We ran r2SCAN+rVV10 on the tetragonal Ta4N5 (100)/rhombohedral RbSmSe2 (11-20) interface and found that its shortest film–substrate distance is 2.37 Å and its interface dipole is 0.886 eV.
When Fe2Sr2OS2F2 (#139) (at a temperature of 300 K) is calculated with r2SCAN, the median vg of heat-carrying phonons along the direction of lowest κ is 2.4 km s⁻¹ and the median relaxation time of heat-carrying phonons along the lowest-κ direction is 13 ps.